Mo5Cr3 (space group Cmmm) by r2SCAN meta-GGA → unit cell volume 228.0 Å³, number of atoms in the cell 16, volume per atom 14.25 Å³
Ni2In-type Rb2S (space group P63/mmc) by SevenNet-l3i5+D3(BJ) (machine-learned potential) → volume of the conventional unit cell 194.8 Å³, number of formula units Z 2